Within DFT-r2SCAN, AuPd7Sb2 (space group I4/mmm) is found to have a states at Fermi level with spin-orbit coupling of 0.36 per eV per atom.

Within r²SCAN+rVV10, HgIn4Te3 (space group P2/c) is found to have a states at Fermi level with spin-orbit coupling of 0.31 per eV per atom.

Within r²SCAN+rVV10, Bi3In3Se8 (space group R-3m) is found to have a states at Fermi level with spin-orbit coupling of 0.29 per eV per atom.

Ga2HfPd9 (space group P4/mmm) was studied in DFT-r2SCAN, where its states at Fermi level with spin-orbit coupling equals 0.56 per eV per atom.

Within DFT-r2SCAN, Ce3N2Te2 (space group C2/m) is found to have a states at Fermi level with spin-orbit coupling of 1.58 per eV per atom.

C2OsU2 (space group I4/mmm) was studied in DFT-r2SCAN, where its states at Fermi level with spin-orbit coupling equals 0.58 per eV per atom.

Within DFT-r2SCAN, Au4MgMn (space group P4/mmm) is found to have a states at Fermi level with spin-orbit coupling of 0.32 per eV per atom.

Within DFT-r2SCAN, Al2Hf2Pt (space group P4/mbm) is found to have a states at Fermi level with spin-orbit coupling of 0.29 per eV per atom and a cohesive energy with spin-orbit coupling of 5.68 eV/atom.

Ti3Bi (space group Cmcm) was studied in DFT-r2SCAN, where its states at Fermi level with spin-orbit coupling equals 0.88 per eV per atom.

Bi4CaLaY2 (space group P2/m) was studied in r²SCAN+rVV10, where its states at Fermi level with spin-orbit coupling equals 0.34 per eV per atom.

Te8Ti4Zr (space group R-3m) was studied in r²SCAN+rVV10, where its states at Fermi level with spin-orbit coupling equals 0.44 per eV per atom.

La2Pt4Ga3Sb (space group P-4m2) was studied in DFT-r2SCAN, where its states at Fermi level with spin-orbit coupling equals 0.50 per eV per atom.